formula & symmetry & functional & result & experiment \\
\hline
Dy₂BC & C2/m & DFT (r2SCAN) & E_f -0.55 eV per atom & - \\
corundum-type diindium trioxide & - & QSGW & computed smallest direct gap 3.638 eV & In2O3 (bixbyite, Ia-3): band gap 2.9 eV (direct) \\